Computed values

evGW0 from r²SCAN run on NaYTe₂ (space group R3̄m) finished: Eg^dir (evGW₀) = 3.70 eV